Simulation summary

Task: estimate the TPSS result for YPdAs (P63mc).
Answer: cell volume V 119.0 Å³ and number of atoms in the cell 6

Q: What does r2SCAN meta-GGA give for Ni₃Co (Imm2, No. 44)?
A: The cell volume (Z = 2) is 84.53 Å³.

Q: What does r2SCAN+U give for Mg₃NiFe₂O₁₀B₂ (Pbam, No. 55)?
A: The unit cell volume is 342.4 Å³ and the number of atoms in the cell is 36.

Q: What does r2SCAN meta-GGA give for PtCuKS₃ (Cmcm, No. 63)?
A: The unit cell volume (Z = 4) is 493.2 Å³.

Q: What does PET-MAD-S 1.6 (machine-learned potential) give for MoIr3 (P63/mmc)?
A: The unit-cell volume (8 atoms) is 115.8 Å³.

Task: estimate the PET-OMAD-S (machine-learned potential) result for Ta4WNbC6 (P3m1).
Answer: cell volume (12 atoms) 130.1 Å³

Q: What does GGA-PBEsol give for SbAlPAs (Cm, No. 8)?
A: The unit cell volume (Z = 4) is 375.7 Å³.

Q: What does HISS give for RuMn₃Y₂Si₄ (C222, No. 21) (remark: doubtful)?
A: The conventional cell volume (Z = 2) is 346.5 Å³.

Q: What does r2SCAN meta-GGA give for Ce4PaO10 (I4/m)?
A: The cell volume (Z = 2) is 405.0 Å³.

Task: estimate the MACE-MPA-0 (machine-learned potential) result for SnSr₆GeO₂ (Imm2, No. 44).
Answer: unit-cell volume (20 atoms) 532.8 Å³

Q: What does OFR2 give for CaBa₂Se₃ (P3̄m1, No. 164)?
A: The unit cell volume is 190.0 Å³, the number of formula units Z is 1 and the volume per atom is 31.67 Å³.

Q: What does r2SCAN meta-GGA give for Cu₃As₂O₈ (P1̄, No. 2) (remark: not the ground state)?
A: The unit cell volume (Z = 1) is 154.0 Å³.

Task: estimate the r2SCAN meta-GGA result for RhMnBaP₂ (I4̄m2, No. 119).
Answer: cell volume 191.8 Å³, number of atoms in the cell 10 and volume per atom 19.18 Å³

Task: estimate the PET-MAD-S 1.6 (machine-learned potential) result for GeSi₅ (Pmma, No. 51).
Answer: unit cell volume 246.7 Å³ and number of atoms in the cell 12

Q: What does r2SCAN+rVV10 give for Ta₃Se (P4/nmm, No. 129)?
A: The cell volume V is 149.8 Å³ and the number of atoms in the cell is 8.

Task: estimate the HSE06 hybrid DFT result for GaCuPt₂ (Pmmm, No. 47).
Answer: conventional cell volume (4 atoms) 55.97 Å³ and volume per atom 13.99 Å³

Q: What does optB86b-vdW give for W₂YB₆ (P6/mmm, No. 191)?
A: The conventional cell volume is 86.38 Å³ and the number of atoms in the cell is 9.

Q: What does PET-OMAD-S (machine-learned potential) give for HgTi₂N₂ (P4mm, No. 99)?
A: The unit-cell volume is 79.35 Å³, the number of formula units Z is 1 and the volume per atom is 15.87 Å³.

Q: What does GGA-PBEsol give for Co₃FeN (Pm3̄m, No. 221)?
A: The unit cell volume (5 atoms) is 50.05 Å³ and the volume per atom is 10.01 Å³.

Task: estimate the r2SCAN+D3(BJ) result for CuAgAu₂ (P4/mmm, No. 123).
Answer: cell volume 62.47 Å³ and number of atoms in the cell 4

Task: estimate the PET-OMAD-S+D3(BJ) (machine-learned potential) result for AlGa₃InSb₅ (R3m, No. 160).
Answer: unit cell volume (hexagonal axes) 863.2 Å³, number of atoms in the cell 30 and volume per atom 28.77 Å³

Q: What does r2SCAN meta-GGA give for GaLi₃N₂ (Ia3̄, No. 206)?
A: The volume of the conventional unit cell is 878.4 Å³ and the number of atoms in the cell is 96.

Task: estimate the r2SCAN meta-GGA result for H₅O₉KS₂ (P2₁/c, No. 14).
Answer: unit cell volume (68 atoms) 794.2 Å³ and volume per atom 11.68 Å³

Task: estimate the DFT-LDA result for GaSrGeH (P3m1, No. 156).
Answer: volume of the unit cell (Z = 1) 72.35 Å³

Task: estimate the GGA-PBEsol result for CdHg₃Se₂Te₂ (R3m, No. 160).
Answer: volume of the conventional unit cell (hexagonal axes) 758.9 Å³ and number of atoms in the cell 24

Q: What does r2SCAN meta-GGA give for Mg2IrSi (R3m)?
A: The conventional cell volume (hexagonal axes) is 203.5 Å³ and the number of atoms in the cell is 12.

Q: What does MACE-MPA-0 (machine-learned potential) give for Sn₂Pb₂SeTe₃ (R3̄m, No. 166)?
A: The unit cell volume (hexagonal axes) is 784.6 Å³ and the number of formula units Z is 3.

Task: estimate the HSE06 hybrid DFT result for Pt₃Mg₂As (R3̄m, No. 166).
Answer: unit cell volume (hexagonal axes) 300.0 Å³ and number of formula units Z 3

Q: What does r2SCAN+U+rVV10 give for delafossite FeCuO₂?
A: The cell volume (hexagonal axes, Z = 3) is 136.2 Å³.

Q: What does rVV10 give for C₂H₈NO₂P (P2₁/c, No. 14)?
A: The cell volume is 470.3 Å³ and the number of formula units Z is 4.

Task: estimate the PET-OMat-S (machine-learned potential) result for rutile GeO₂.
Answer: unit cell volume (Z = 2) 58.55 Å³

Task: estimate the GGA-PBEsol result for Sr3In4Ge2 (C2/m).
Answer: unit cell volume (18 atoms) 494.8 Å³ and volume per atom 27.49 Å³